Compound  Space group  System  Theory  Remark  Result  lab value
wurtzite GaN  P63mc  Mn on Ga's site next to Sn on Ga's site  HSE06 hybrid DFT  -  transition level above valence band (+2/+1) 0.43 eV; transition level below conduction band (+2/+1) 2.77 eV; transition level above valence band (+1/0) 1.21 eV; transition level below conduction band (+1/0) 1.99 eV  -
nickel (Ni)  R-3m  -  r2SCAN meta-GGA  -  nearest neighbours (Ni–Ni) 2.46 Å  -
dicalcium silicate (Ca2SiO4)  Pbam  -  r2SCAN meta-GGA  -  net magnetic moment 0.00 μB per atom  -
a-O45.45Hf18.18Si18.18N18.18  -  P_Si defect  HSE06 hybrid DFT  this method missed its lab check in oxides; a learned potential made the glass  standard deviation over sites of the vertical level above valence band (charge -1 to 0) 0.08 eV  -
rutile germanium dioxide  -  -  HSE06 hybrid DFT  -  calculated least direct gap 3.82 eV; density 6.25 g/cm³  band gap 4.68 eV (rutile), density 6.239 g/cm³ (α, tetragonal, 293 K)
UCeTl2O6  Fm-3m  -  r2SCAN meta-GGA  -  energy above hull 53 meV/atom; cohesive energy 5.72 eV/atom; density 8.90 g/cm³; formation energy with spin-orbit coupling -2.645 eV/atom  -
CuFeCr4Se8  F-43m  at 300 K  r2SCAN meta-GGA  -  frequency below which heat is carried (50%) 46 cm-1; frequency below which heat is carried (90%) 91 cm-1  -
HfZrSn2S8  C2/m  +2.4% biaxial strain in the (001) plane, other dimensions held  r2SCAN meta-GGA  -  mean electron effective mass 0.23 electron masses  -
WTi5C5  C2/m  -  r2SCAN meta-GGA  -  electrons per atom (filled shells, Ti 3d) 2.8; band centre from the Fermi level (filled shells, Ti 3d) -3.07 eV; electrons per atom (filled shells, W 5d) 4.6; electrons per atom (filled shells, C 2p) 3.4; band centre from the Fermi level (filled shells, C 2p) -3.99 eV  -
PbMgS2 (11-20)  R-3m  t_film = 9.7 Å  HSE06 hybrid DFT  -  surface energy 0.55 J/m²  -
Si(110) (Fd-3m) covered by GaS(0001) (P6_3/mmc)  -  -  r²SCAN+rVV10  -  work of separation 0.197 J/m²; shortest distance across 3.39 Å; interface dipole -0.219 eV  -
RuSrO4  I4_1/amd  -  r2SCAN meta-GGA  -  bulk modulus 65 GPa  -
HfTi3C2  P-3m1  neutral Ti vacancy, 36-atom cell, from the pure elements  r2SCAN meta-GGA  -  formation energy 4.47 eV  -
IrTeSe2  P1  -  r2SCAN meta-GGA  -  reflectance (450 nm) 44 %; reflectance (550 nm) 45 %; reflectance (633 nm) 44 %; reflectance (650 nm) 44 %  -
ZrScPSe (11-20)  R3m  t_film = 5.5 Å  GGA-PBEsol  -  density of states within about 0.2 eV of the Fermi level 0.567 states/eV per atom  -
Y2Ti2O5Te2  I4/mmm  at 600 K  r²SCAN+rVV10  -  median free path (heat carriers) 13 nm; median speed (heat carriers) 2.5 km/s; median lifetime (heat carriers) 5.0 ps  -
CuKTe  P6_3/mmc  absolute temperature 300 K  r²SCAN+rVV10  -  median free path (heat carriers) 24 nm; median speed (heat carriers) 2.2 km/s; median lifetime (heat carriers) 9.9 ps  -
Lu2Si2O7  C2/m  interstitial O  DD-RSH-CAM  -  transition level above valence band (+2/+1) 1.12 eV; transition level below conduction band (+2/+1) 7.42 eV; transition level above valence band (+1/0) 2.72 eV; transition level below conduction band (+1/0) 5.82 eV; transition level above valence band (0/-1) 4.31 eV; transition level below conduction band (0/-1) 4.24 eV  -
IrPtZnO6  P-31c  -  r2SCAN meta-GGA  -  distance to the next valence band of its spin 0.00 eV  -
BaRu2Sn2  I4/mmm  -  GGA-PBEsol  without LO-TO splitting  highest zone-center phonon frequency 240 cm⁻¹  -
NbNa2FrO4  I-42m  -  r2SCAN meta-GGA  -  mean Bader charge (Fr) 0.84 e; mean Bader charge (Na) 0.89 e; mean Bader charge (Nb) 2.62 e; mean Bader charge (O) -1.31 e  -
AlAg2BSe4  I-4  -  AMSET without the carriers' screening of phonons (r²SCAN's bands fitted to HSE06's, with spin-orbit coupling)  -  mobility with 10¹⁹ electrons per cm³ at 600 K by AMSET 99 cm²/(V s)  -
OsCd2Na3O6  C2/m  -  r2SCAN meta-GGA  -  largest spin moment within a sphere 1.42 μB  -
HfPdCu  P4/mmm  -  DFT-LDA  -  density of states within about 0.2 eV of the Fermi level 0.483 states/eV per atom  -
CsVO2(SeO3)  P21  -  r2SCAN meta-GGA  -  energy above hull 0.0 meV/atom; cohesive energy 4.66 eV/atom; density 3.83 g/cm³  -
HoCd3Pb  Imma  -  r²SCAN, with independent particles  -  film's extinction coefficient k at 193 nm 1.86; film's refractive index n at 193 nm 0.57  -
NbVWRu  F-43m  -  r2SCAN meta-GGA  -  states at the Fermi level 0.38 per eV per atom  -
CuLa3GeS7  P6_3  Zr_La defect  HSE06 hybrid DFT  -  transition level above valence band (+1/0) 2.01 eV; transition level below conduction band (+1/0) 0.70 eV; transition level above valence band (0/-3) 2.48 eV; transition level below conduction band (0/-3) 0.23 eV  -
Sb3O4F  P2_1/c  absolute temperature 300 K  r2SCAN meta-GGA  -  frequency below which heat is carried in 100 nm grains (50%) 35 cm-1; frequency below which heat is carried in 100 nm grains (90%) 220 cm-1  -
KAs4O6I  P6/mmm  -  r²SCAN+rVV10  -  hydrostatic bulk modulus 30.2 GPa  -
AgCu3  C2/m  -  r2SCAN meta-GGA  -  mean Bader charge (Cu) 0.05 e; mean Bader charge (Ag) -0.16 e  -
GaMg2AsN4 (010)  Pmn2_1  -  r2SCAN meta-GGA  -  surface ionization energy 4.73 eV  -